DFT results

LiIn₃As₂S₂ (P4̄m2, #115) was studied in r2SCAN+rVV10, where its enthalpy of formation equals -0.72 eV per atom. Within r2SCAN+SOC, mobile electrons in zinc tetracyanonickelate (P4₂/mcm, #132) is found to have a maximum power factor divided by relaxation time at room temperature of 8.8 ×10¹⁰ W/(m K² s), a maximum power factor divided by relaxation time at 600 K of 14 ×10¹⁰ W/(m K² s) and a maximum power factor divided by relaxation time at 900 K of 14 ×10¹⁰ W/(m K² s). Within r2SCAN, Mg₄In₂Bi (Cmcm, #63) is found to have a shortest Mg–In distance of 2.94 Å and a shortest Mg–Bi distance of 3.06 Å. Within r2SCAN, Mg₃Sb (I4/mmm, #139) is found to have a DOS at the Fermi level of 0.30 per eV per atom. Within r2SCAN+rVV10, MgMnSe₂ (R3m, #160) is found to have a splitting between the top valence band and the next same-spin band of 0.17 eV. a film of SrHBr (001) on InI (010) was studied in r2SCAN+rVV10, where its ideal work of separation equals 0.20 J/m2, its shortest distance across the interface equals 3.47 Å and its interfacial dipole shift equals 0.08 eV. Within r2SCAN, Ti₂Sn (P6₃/mmc, #194) (at 600 K) is found to have a median free path of the heat carriers of 14 nm, a median speed of heat-carrying phonons of 3.0 km s⁻¹ and a median lifetime of the phonons responsible for heat conduction of 4.4 ps. Within HISS, Ca₃Cd (Pm3̄m, #221) is found to have a theoretical band gap of 0.00 eV. Within r2SCAN, NiZnGe (F4̄3m, #216) is found to have a volume per atom of 14.6 A^3/atom. Pd4Au3Sn2 (C2/m) was studied in r2SCAN, where its bulk modulus K equals 149 GPa. Tl₂MnI₂Br₂ (C2/m, #12) was studied in r2SCAN+U+rVV10, where its enthalpy of formation equals -0.90 eV per atom. The point defect As_{Zn} in chalcopyrite zinc silicon arsenide (in the growth that favours it most) was studied in r2SCAN with HSE06 band edges, where its E_f(q = -3, EF = E_VBM) equals 7.05 eV.